First-principles data

r2SCAN with HSE06 band edges gives LaCo5 on 4H-SiC(0001) (remark: this method failed its lab check) a Schottky barrier to the conduction band of 1.12 eV and a Schottky barrier to the valence band of 2.02 eV. r2SCAN meta-GGA gives the barium iridium indium germanide BaIr4In2Ge4 (No. 121) a mean Bader atomic volume of barium of 23.4 Å3, a mean Bader atomic volume of iridium of 21.7 Å3, a mean Bader atomic volume of indium of 19.5 Å3 and a mean Bader atomic volume of germanium of 16.7 Å3. r2SCAN+rVV10 gives PdH2I4 (P-1) a shortest H–I bond length of 1.62 Å and a shortest Pd–I bond length of 2.64 Å. r2SCAN meta-GGA gives the sodium magnesium zinc fluoride Na2MgZnF6 (No. 14) a mh* along b of 13 m_0 and a m* of holes at 14° from the normal to (001) of 34 m_0. HSE06 hybrid DFT predicts that NaLaCoWO6 (No. 4) has a max abs(m) in Co atomic spheres of 2.62 Bohr magnetons. r2SCAN meta-GGA gives the (13-3) surface of α-Na2PtO3 (No. 15) a surface energy σ of 1.15 J/m^2. r2SCAN meta-GGA gives Fe3Zn4 (P63/m) a site-resolved magnetic moment (Fe) of 2.76 Bohr magnetons. r2SCAN meta-GGA gives the magnesium iridium boride Mg3Ir5B2 (No. 55) a bulk modulus B of 169 GPa.